First-principles data

Compound & Symmetry & Functional & Result \\
\hline
LaNiBi & F-43m, cubic & PET-OMat-S (machine-learned potential) & cell volume 305.4 Å³; number of formula units Z 4; volume per atom 25.45 Å³ \\
CsCdBr$_2$Cl & P4/mmm, tetragonal & DFT (PBEsol) & cell volume (Z = 1) 156.2 Å³ \\
LiAgAl$_2$Se$_4$ & I-4, tetragonal & r2SCAN meta-GGA & cell volume 382.4 Å³; number of formula units Z 2 \\
SrTa$_2$O$_6$ & P4/mmm, tetragonal & r2SCAN meta-GGA & cell volume 123.2 Å³; number of formula units Z 1 \\
Y$_3$GaSe$_6$ & Cmc2$_1$, orthorhombic & r2SCAN meta-GGA & cell volume 1047 Å³; number of formula units Z 4 \\
Na$_2$AcPuO$_6$ & P2$_1$/c, monoclinic & r2SCAN meta-GGA & cell volume (Z = 2) 297.8 Å³ \\
KAuSe & Cmcm, orthorhombic & r2SCAN meta-GGA & cell volume (12 atoms) 360.6 Å³ \\
ScLiSe2 & P-421m & HSE06 hybrid DFT & cell volume (8 atoms) 167.6 Å³; volume per atom 20.95 Å³ \\